Q: What does GGA-PBEsol give for CuPt-ordered In₀.₅Ga₀.₅Sb (112̄0) (6.6 Å film)?
A: The work function is 4.53 eV.

Q: What does DD-r2SCANH with spin-orbit coupling give for ordered LiBa₀.₅Sr₀.₅F₃ (#225)?
A: The excess of the least direct gap over the band gap by DD-r2SCANH is 0.00 eV.

Q: What does GGA-PBE give for rhombohedral bismuth (at 1 GPa) (remark: doubtful)?
A: The density of states within about 0.2 eV of the Fermi level is 0.068 states/eV per atom.

Task: estimate the r²SCAN result for V₂HfH₅ (#146).
Answer: magnetic moment 0.00 μB per atom

Q: What does r2SCAN, for the best-conducting or the mean polarisation give for BiTh₂AcSb₂ (#164) (wavelength: 633, thickness: 10)?
A: The energy of the lowest plasmon for the best-conducting or the mean polarisation is 1.15 eV.

Q: What does GGA-PBEsol give for B2AsSb (P-4m2) (+2.4% biaxial strain in the (001) plane)?
A: The bulk modulus is 103 GPa.

Q: What does r²SCAN give for InTbS₃ (#63) (remark: 4f moments left out)?
A: The magnetic moment is 0.00 μB per atom.

Q: What does r2SCAN+rVV10 give for GaSr₃N₃ (#176)?
A: The hole mass in the heaviest direction is 11.75 mₑ, the holes' distance to the next band at their edge is 0.11 eV, the electrons' least distance to the next band, among the states near their edge is 1.34 eV, the holes' least distance to the next band, among the states near their edge is 0.00 eV and the limited density-of-states mass of the electrons is 0.25 mₑ.

Task: estimate the r2SCAN+rVV10 result for LaRuAsO (P4/nmm).
Answer: magnetic moment 0.00 μB per atom

Q: What does MACE-MPA-0 (machine-learned potential) give for Nb₂TaTiC₄ (#123)?
A: The formation energy is -0.68 eV per atom.

Q: What does r²SCAN give for CdSiP2 (Pmc21)?
A: The density is 3.94 g/cm³ and the cohesive energy is 3.36 eV/atom.
Experimentally, CdSiP2 (chalcopyrite, I-42d) has a density of 4 g/cm³.

Task: estimate the r²SCAN result for IrRh₂Ba₂B₂ (#63).
Answer: formation energy -0.37 eV per atom